Simulation summary

tetragonal MgFe3Cr8O16 (P-4m2), at 300 K
functional: r2SCAN+U
3rd-order/2nd-order force ratio in percent for thermal displacements with classical statistics: 15
percent of heat-carrying phonon scattering due to four-phonon processes: 7
percentage of lattice thermal conductivity from wave-like tunnelling: 3

VO (Pmmn), at 300 K
functional: r2SCAN+U
3rd-order/2nd-order force ratio in percent for thermal displacements with classical statistics: 16
percent of heat-carrying phonon scattering due to four-phonon processes: 6
percentage of lattice thermal conductivity from wave-like tunnelling: 0.00

AgMgRhF6 (P-31c), at 600 K
functional: r2SCAN
3rd-order/2nd-order force ratio in percent for thermal displacements with classical statistics: 28
percent of heat-carrying phonon scattering due to four-phonon processes: 23
percentage of lattice thermal conductivity from wave-like tunnelling: 32

triclinic In4Sn3O12 (P1), at 300 K
functional: r2SCAN
3rd-order/2nd-order force ratio in percent for thermal displacements with classical statistics: 14
percent of heat-carrying phonon scattering due to four-phonon processes: 20
percentage of lattice thermal conductivity from wave-like tunnelling: 19

Pb2UTeO8 (P21/c), at 300 K
functional: r2SCAN
3rd-order/2nd-order force ratio in percent for thermal displacements with classical statistics: 15
percent of heat-carrying phonon scattering due to four-phonon processes: 9
percentage of lattice thermal conductivity from wave-like tunnelling: 13

triclinic Tl2Ni(H2P2O7)2·2H2O (P-1), at 300 K
functional: r2SCAN+U+rVV10
3rd-order/2nd-order force ratio in percent for thermal displacements with classical statistics: 15
percent of heat-carrying phonon scattering due to four-phonon processes: 27
percentage of lattice thermal conductivity from wave-like tunnelling: 56

rhombohedral KSn4(PO4)3 (R3c), at 300 K
functional: r2SCAN
3rd-order/2nd-order force ratio in percent for thermal displacements with classical statistics: 14

tetragonal CuCd2GaSe4 (I-42m), at 300 K
functional: r2SCAN+rVV10
3rd-order/2nd-order force ratio in percent for thermal displacements with classical statistics: 22
percent of heat-carrying phonon scattering due to four-phonon processes: 20
percentage of lattice thermal conductivity from wave-like tunnelling: 3

orthorhombic LaMg2TaN4 (Pmn2_1), at 300 K
functional: r2SCAN
3rd-order/2nd-order force ratio in percent for thermal displacements with classical statistics: 15
percent of heat-carrying phonon scattering due to four-phonon processes: 3
percentage of lattice thermal conductivity from wave-like tunnelling: 2

BaSrSiO4 (P212121), at 300 K
functional: r2SCAN
3rd-order/2nd-order force ratio in percent for thermal displacements with classical statistics: 15
percent of heat-carrying phonon scattering due to four-phonon processes: 8
percentage of lattice thermal conductivity from wave-like tunnelling: 20

monoclinic Ca2P2Se6 (P2_1/c), at 300 K
functional: r2SCAN
3rd-order/2nd-order force ratio in percent for thermal displacements with classical statistics: 18
percent of heat-carrying phonon scattering due to four-phonon processes: 13
percentage of lattice thermal conductivity from wave-like tunnelling: 19

orthorhombic MgZr2O5 (Cmcm), at 600 K
functional: r2SCAN
3rd-order/2nd-order force ratio in percent for thermal displacements with classical statistics: 19
percent of heat-carrying phonon scattering due to four-phonon processes: 15
percentage of lattice thermal conductivity from wave-like tunnelling: 15

double perovskite Sr2HoNbO6, at 600 K
functional: r2SCAN
3rd-order/2nd-order force ratio in percent for thermal displacements with classical statistics: 21
percent of heat-carrying phonon scattering due to four-phonon processes: 19
percentage of lattice thermal conductivity from wave-like tunnelling: 38

orthorhombic La3Gd5O12 (I2_12_12_1), at 600 K
functional: r2SCAN
3rd-order/2nd-order force ratio in percent for thermal displacements with classical statistics: 22
percent of heat-carrying phonon scattering due to four-phonon processes: 6
percentage of lattice thermal conductivity from wave-like tunnelling: 22

triclinic copper tungstate (P-1), at 300 K
functional: r2SCAN
3rd-order/2nd-order force ratio in percent for thermal displacements with classical statistics: 15
percent of heat-carrying phonon scattering due to four-phonon processes: 10
percentage of lattice thermal conductivity from wave-like tunnelling: 4

BiScSe3 (P21/m), at 600 K
functional: r2SCAN+rVV10
3rd-order/2nd-order force ratio in percent for thermal displacements with classical statistics: 28
percent of heat-carrying phonon scattering due to four-phonon processes: 16
percentage of lattice thermal conductivity from wave-like tunnelling: 18

ZnGa2SeS3 (P1), at 300 K
functional: r2SCAN
3rd-order/2nd-order force ratio in percent for thermal displacements with classical statistics: 18
percent of heat-carrying phonon scattering due to four-phonon processes: 7
percentage of lattice thermal conductivity from wave-like tunnelling: 1

cubic TaMnFeGe (F-43m), at 300 K
functional: r2SCAN
3rd-order/2nd-order force ratio in percent for thermal displacements with classical statistics: 10
percent of heat-carrying phonon scattering due to four-phonon processes: 3
percentage of lattice thermal conductivity from wave-like tunnelling: 0.00

orthorhombic CsSm2Ag3Te5 (Cmcm), at 300 K
functional: r2SCAN+rVV10
3rd-order/2nd-order force ratio in percent for thermal displacements with classical statistics: 24
percent of heat-carrying phonon scattering due to four-phonon processes: 12
percentage of lattice thermal conductivity from wave-like tunnelling: 23

Gd3CuSiS7 (P63), at 300 K
functional: r2SCAN
3rd-order/2nd-order force ratio in percent for thermal displacements with classical statistics: 16
percent of heat-carrying phonon scattering due to four-phonon processes: 5
percentage of lattice thermal conductivity from wave-like tunnelling: 8

monoclinic Ba2CaAl2As4 (C2/m), at 300 K
functional: r2SCAN+rVV10
3rd-order/2nd-order force ratio in percent for thermal displacements with classical statistics: 19
percent of heat-carrying phonon scattering due to four-phonon processes: 6
percentage of lattice thermal conductivity from wave-like tunnelling: 3

tetragonal Cu2MgSiSe4 (I-42m), at 300 K
functional: r2SCAN
3rd-order/2nd-order force ratio in percent for thermal displacements with classical statistics: 21
percent of heat-carrying phonon scattering due to four-phonon processes: 16
percentage of lattice thermal conductivity from wave-like tunnelling: 2

rhombohedral RbTbS2 (R-3m), at 600 K
functional: r2SCAN+rVV10
3rd-order/2nd-order force ratio in percent for thermal displacements with classical statistics: 29
percent of heat-carrying phonon scattering due to four-phonon processes: 18
percentage of lattice thermal conductivity from wave-like tunnelling: 5

orthorhombic Mg5ZnN4 (Pmmn), at 300 K
functional: r2SCAN
3rd-order/2nd-order force ratio in percent for thermal displacements with classical statistics: 16
percent of heat-carrying phonon scattering due to four-phonon processes: 8
percentage of lattice thermal conductivity from wave-like tunnelling: 9

monoclinic Ba3Zn2P4 (C2/m), at 600 K
functional: r2SCAN+rVV10
3rd-order/2nd-order force ratio in percent for thermal displacements with classical statistics: 29
percent of heat-carrying phonon scattering due to four-phonon processes: 11
percentage of lattice thermal conductivity from wave-like tunnelling: 12

monoclinic barium zinc pyrovanadate (P2_1/c), at 300 K
functional: r2SCAN
3rd-order/2nd-order force ratio in percent for thermal displacements with classical statistics: 15
percent of heat-carrying phonon scattering due to four-phonon processes: 22
percentage of lattice thermal conductivity from wave-like tunnelling: 48